Computed values

hexagonal Y3AgAl3Ge2 (P-62m, no. 189) by r²SCAN → plasma frequency 3.31 eV, root-mean-square Fermi velocity 4.73 ×10⁵ m/s, ρ_0λ product 22.2 ×10⁻¹⁶ Ω m², minimum plasma frequency 2.65 eV, maximum plasma energy ħω_p 3.59 eV, ρ × λ (best axis) 19.1 ×10⁻¹⁶ Ω m²
orthorhombic NiMn2Te2 (Ibam, no. 72) by r2SCAN+rVV10 → average electron effective mass 1.80 m0
Mo2NbSe2Te4 (P3m1) by r2SCAN+rVV10 → volume per atom 25.3 Å3/atom
tetragonal YOF (P4/nmm, no. 129), Mg at the Y position (Mg_Y), in the growth that favours it most by r2SCAN with HSE06 band edges (remark: further charges may be stable) → formation energy with the Fermi level at midgap 0.25 eV